Crystal, Space group, Case, Method, Remark, Formation energy per atom [eV/atom]
CsKMg2P2, P4mm, -, r²SCAN+rVV10, -, -0.8
CdScPdNi, F-43m, -, WC, -, -0.5
CaBi2, Cmcm, -, vdW-DF2, -, -0.5
LiCu3TiTe4, P-43m, -, HSE06 hybrid DFT, -, -0.6
CaRhAg, Imma, -, r²SCAN+rVV10, -, -0.3
Bi3AsTe6, R3m, -, r2SCAN meta-GGA, -, -0.2
Mg4RhPt2, R-3m, -, r2SCAN meta-GGA, -, -0.7
langasite-type Sr3Ga3NbSi2O14, -, -, HSE06 hybrid DFT, -, -2.7
YAuTe2, Cc, -, r²SCAN+rVV10, -, -1.0
K2SrTeI2, Ibam, -, r²SCAN+rVV10, -, -1.8
LaPt2ZnSi2, P-3m1, -, r2SCAN meta-GGA, -, -0.9
Zr8Cu2AsP, P422, superlattice with 1/1 periodicity, DFT (PBEsol), -, -0.6
TiPd2Pt, Cmcm, -, r2SCAN meta-GGA, -, -0.8
Mg3Ga3N5, P-1, -, r2SCAN meta-GGA, -, -0.6
HfTiFe4, F-43m, -, r2SCAN meta-GGA, -, -0.2
AlInS3, Cc, -, WC, doubtful: it includes the strain energy of another functional's geometry, -0.8